HSE06 hybrid DFT gives the titanium iridium phosphide TiIrP (Pnma, #62) a calculated E_g (with SOC) of 0.00 eV.
r²SCAN+SOC gives Cs2Al2As2S (C2/m, #12) (6 GPa) a mean atomic volume of 25.6 Å³ per atom.
r²SCAN+rVV10 gives TeS7Cl2 (Pnma, #62) an a-axis hole mass m_h,a of 1.4 m_e, an effective mass of holes in the c direction of 3.3 m_e and an effective mass of holes in the b direction of 4.1 m_e.
r2SCAN meta-GGA gives Cu2MnSiS4 (I-42m, #121) (temperature: 600 K) a lattice thermal conductivity κ_L of 2.5 W m⁻¹ K⁻¹, an isotope-pure lattice thermal conductivity (LTC) of 2.5 W m⁻¹ K⁻¹, a κ_ph with boundary scattering for 100 nm grains of 1.6 W m⁻¹ K⁻¹, a thermal diffusivity due to phonons of 1.1 mm²/s, a ρc_v of 2.18 MJ/(m³ K) and a heat-capacity-weighted relative anharmonic linewidth (% of phonon frequency) of 6.2.
r2SCAN meta-GGA gives the Sc-Hf-Ru compound ScHf4Ru5 (P4/mmm, #123) an average Bader volume per Sc atom of 10.1 Å^3, an average Bader volume per Hf atom of 12.8 Å^3 and an average Bader volume per Ru atom of 21.3 Å^3.
DFT (PBEsol) predicts that EuMg2La (Fm-3m) has a mean atomic volume of 30.1 Å³ per atom.
r2SCAN meta-GGA predicts that Y2FeIrAl4 (Amm2) has a d ln M/d ln V of 0.69 and an incompressibility K of 91.9 GPa.
r2SCAN meta-GGA predicts that SrAg2GeS3Se (P1, #1) (remark: doubtful) has a total (electronic + ionic) dielectric constant of 13.7.
r2SCAN meta-GGA predicts that Mo3Ge4Si2 (C2/m, #12) has a near-Fermi-level density of states (DOS, window half-width ≈ 0.4 eV) of 0.159 states/eV per atom.
r2SCAN meta-GGA predicts that the Zr-Pd-Bi compound Zr2Pd2Bi (P4/mbm, #127) has an optical absorption per unit volume of a small spherical particle in water between 400 and 700 nm of 12 μm²/μm³ and an optical absorption per unit volume of a small spherical particle in water between 700 and 1350 nm of 4.1 μm²/μm³.
band alignment (HSE06, as a correction to r²SCAN+rVV10) gives a (100)-oriented KBaBiWO6 surface (F-43m, #216) (against: GaAs) (remark: about 1.9 eV less on a face of like energy; a learned potential puts a cut that couldn't be used 0.07 J/m² lower; the crystal distorts in a learned potential) a barrier height for electron injection from GaAs (HSE06) of 2.82 eV.
r2SCAN meta-GGA predicts that the calcium silver indium germanide Ca2Ag3InGe4 (P-4m2, #115) has an EFG tensor eigenvalue V_zz for Ca of 1.24 ×10²¹ V/m², an asymmetry parameter η of the Ca EFG tensor of 0.29, a magnitude of e²qQ/h at the Ca site of 1.22 MHz, a highest nuclear quadrupole resonance frequency of calcium of 0.260 MHz, an EFG tensor eigenvalue V_zz for In of -4.28 ×10²¹ V/m² and an asymmetry parameter η of the In EFG tensor of 0.00.
r2SCAN meta-GGA gives Heusler Co2TiSi a C11 of 333 GPa, a C12 of 161 GPa and a C44 of 145 GPa.
r2SCAN meta-GGA gives the Y-Cu-Au compound YCu6Au6 (Immm, #71) a shortest Cu–Cu bond length of 2.55 angstrom, a minimum Cu–Au interatomic distance of 2.63 angstrom and a minimum Y–Au interatomic distance of 2.98 angstrom.
r2SCAN meta-GGA predicts that the Nb-Fe-Ru compound Nb4FeRu5 (C2/m, #12) has a C46 of -6.8 GPa.
r²SCAN+rVV10 gives the Mg(10-11)/CaPtO3(011) interface a shortest interatomic distance across the interface of 2.00 angstrom and an interface dipole (ID) of -0.951 eV.
r2SCAN meta-GGA gives the Ca-La-Zn compound Ca2La2Zn3 (R-3m, #166) an ε″ (interband, 3 eV) of 6.2 and an ε″ (interband, 5 eV) of 4.1.
r²SCAN+rVV10 predicts that the RbNdS2(10-14)/MgB4(101) interface has a W_sep of 1.33 J/m2 and a shortest interatomic distance across the interface of 2.42 angstrom.
OFR2 gives ordered In0.875Al0.125Sb (Pmm2, #25) (remark: doubtful: it includes the strain energy of another functional's geometry) a ΔE_f of 0.00 eV/atom.
r²SCAN with HSE06 band edges gives substitutional Cl on the O site (Cl_O) in monoclinic ZnSiO3 pyroxene (crystallographic site 8f, atomic coordinates (0.12, 0.26, 0.13)) an unpaired-spin count for q = +1 of 0.00, an unpaired-spin count for q = 0 of 1 and an unpaired-spin count for q = -1 of 0.00.
PET-OMAD-S (machine-learned potential) predicts that BaSr3Zr4O12 (P-42m) has a mean atomic volume of 13.9 Å³ per atom.
r²SCAN+U predicts that a random alloy of Sr2V0.75Fe0.25O4 (I4/mmm) (remark: One of its two starts of the spins gave no result, and may have been far lower, so its energies are only upper limits) has a ΔE_f of -2.92 eV/atom.
r²SCAN+U+rVV10 gives In2MoO6 (P42/mnm) a B_0 of 195 GPa.
HSE06 hybrid DFT gives a defect pair of H at an interstitial site and substitutional As on the Si site (H_i–As_Si) in α-quartz SiO2 (remark: As_Si–H_i(+2) is lower with its parts further apart) a pair binding energy (isolated defects minus complex) for As_Si⁺ + H_i⁺ -> (As_Si–H_i)²⁺ of -1.41 eV.
r²SCAN+rVV10 gives the KMgF3(100)/SrF2(110) interface a W_sep of 1.13 J/m2, a shortest interatomic distance across the interface of 2.02 angstrom and an interface dipole (ID) of 1.50 eV.
r²SCAN+DMFT at 600 K with a fixed double counting, paramagnetic gives the molybdenum manganese iron silicide Mo4MnFe3Si4 (Pm, #6) (double counting: fixed, bands: r2scan, kelvin: 600) a DMFT spectral gap in the paramagnetic state of 0.0 eV.
r2SCAN meta-GGA predicts that ScFeRuSi2 (I-4m2) has an EFG tensor eigenvalue V_zz for Sc of -1.79 ×10²¹ V/m², an asymmetry parameter η of the Sc EFG tensor of 0.09, a magnitude of e²qQ/h at the Sc site of 9.54 MHz, a highest nuclear quadrupole resonance frequency of scandium of 2.04 MHz, an EFG tensor eigenvalue V_zz for Fe of -0.82 ×10²¹ V/m² and an asymmetry parameter η of the Fe EFG tensor of 0.12.
HSE06 hybrid DFT predicts that Y2TaN3O (Immm, #71) (15 GPa) has a calculated lowest direct band-gap energy E_dir of 1.049 eV.
r²SCAN+rVV10 predicts that CuHgPCl (P2_1/c, #14) has a ΔE_f of -0.38 eV/atom.
r2SCAN meta-GGA predicts that the Ta-In compound Ta5In (Cmmm, #65) has a shortest Ta–Ta bond length of 2.80 angstrom and a minimum Ta–In interatomic distance of 2.91 angstrom.
r2SCAN meta-GGA predicts that the rubidium zirconium nitride RbZr4N5 (R-3m, #166) has a ΔE_f of -1.67 eV/atom.
r²SCAN+rVV10 gives the cadmium tin chloride Cd2SnCl8 (I-42m, #121) a m_h (∥ ab) of 2.9 m_e and an effective mass of holes in the c direction of 7.8 m_e.